DFT results

When LiCrAs (P4/nmm) is calculated with r2SCAN meta-GGA, the unit cell volume (6 atoms) is 105.8 Å³.

We ran MACE-MPA-0+D3(BJ) (machine-learned potential) on TeSeO4 (Pmc21) (remark: doubtful: it relaxed to a cell whose proportions differ from the given one's by over 8%) and found that its unit-cell volume (Z = 2) is 181.3 Å³.

When Tl4PbTe3 (I4/mcm) is calculated with r2SCANh, the cell volume is 1068 Å³ and the number of formula units Z is 4.

When NbMoCN (P63mc) is calculated with GGA-PBE, the cell volume V (8 atoms) is 85.63 Å³.

When HfZrTi2O8 (Pm) is calculated with GGA-PBE, the unit-cell volume is 132.9 Å³ and the number of formula units Z is 1.

We ran vdW-DF3-opt2 on HfZrSe3Te (P3m1) and found that its cell volume V is 156.5 Å³ and its number of atoms in the cell is 6.

When CdPbP8 (P4/nmm) is calculated with r2SCAN meta-GGA, the unit cell volume is 470.8 Å³, the number of atoms in the cell is 20 and the volume per atom is 23.54 Å³.

When BaCoFe3O7 (P1) is calculated with r2SCAN+U, the volume of the unit cell is 158.3 Å³, the number of formula units Z is 1 and the volume per atom is 13.19 Å³.